monoclinic MoEuSr$_{2}$O$_{6}$ [P2$_{1}$/c, #14], 151Eu Mössbauer spectrum by r2SCAN => chemical isomer shift of europium with respect to EuF$_{3}$ -4.7 mm/s
orthorhombic Sn$_{2}$CuEu [Cmcm, #63], 151Eu Mössbauer spectrum by r2SCAN => chemical isomer shift of europium with respect to EuF$_{3}$ -11.2 mm/s, signed quadrupole coupling constant (QCC) of Eu 4.97 mm/s, EFG tensor eigenvalue V$_{zz}$ for Eu 3.95 ×10²¹ V/m², Eu-site field-gradient asymmetry parameter 0.68
BaEuI2Br2 [P2/c], 151Eu Mössbauer spectrum by r2SCAN+rVV10 => chemical isomer shift of europium with respect to EuF$_{3}$ -13.8 mm/s, signed quadrupole coupling constant (QCC) of Eu -7.12 mm/s, EFG tensor eigenvalue V$_{zz}$ for Eu -5.67 ×10²¹ V/m², Eu-site field-gradient asymmetry parameter 0.22